First-principles data

Compound	Space group	Case	Functional	Result
CsSnCl2Br	Cm	-	HSE06 hybrid DFT	lowest optical-branch frequency at the BZ center (negative for an imaginary mode) 31.10 cm⁻¹
YMg4Zn2	P42/mnm, No. 136	-	r2SCAN meta-GGA	(ρλ)_max (worst transport axis) 22.3 ×10⁻¹⁶ Ω m²
LiFeF3	P21/m, No. 11	-	HSE06 hybrid DFT	maximum magnitude of the atomic-sphere moment μ(Fe) 3.46 μB
Bi2O2Se	I4/mmm	+1% uniaxial strain along [100]	DD-RSH-CAM	calculated band gap 1.0 eV
CuMn2O6	P-31m, No. 162	-	r2SCAN+U+rVV10 shifted to the HSE06 gap	calculated onset energy in excess of the band gap Eg 0.19 eV; energy at which direct absorption first reaches 10 per micrometre 1.72 eV; absorption coefficient at 589 nm from direct transitions 13 per μm; ideal solar cell efficiency for a 0.5 μm thick absorber with direct absorption only 27.2 %
Er2FeSi2	C2/m, No. 12	-	r2SCAN meta-GGA	single-crystal elastic constant C11 178 GPa; single-crystal elastic constant C12 61.9 GPa; single-crystal elastic constant C13 42.7 GPa; single-crystal elastic constant C22 198 GPa; single-crystal elastic constant C23 56.1 GPa; single-crystal elastic constant C33 203 GPa
Sr-hardystonite (Sr2ZnSi2O7)	-	-	r2SCAN meta-GGA	shear modulus μ 47.2 GPa; elastic modulus 122 GPa; Poisson's ratio ν 0.29; volumetric mass density 4.10 g/cm³; inverse volume compressibility 97.6 GPa; A^U 0.08
GdAgGe	P-62m, No. 189	-	optB86b-vdW	enthalpy of formation -0.7 eV atom⁻¹